Li1 Na1 Ni2 O4 (space group #2)
functional: HSE06
volume of the unit cell: 73.14 Å³
number of formula units Z: 1

Ga1 Sb1
functional: PET-MAD-S 1.6+D3(BJ) (machine-learned potential)
volume of the unit cell: 227.3 Å³
number of formula units Z: 4